Simulation summary

PdCoZr4P2 (space group Pm); PET-OMat-S (machine-learned potential); volume: 17.5 Å³ per atom